DFT results

PtSn2 (#140) by DFT (PBEsol) → cell volume V (Z = 4) 248.4 Å³
MgRh2Al (Fm-3m) by DFT-LDA → cell volume V (Z = 4) 214.6 Å³, volume per atom 13.41 Å³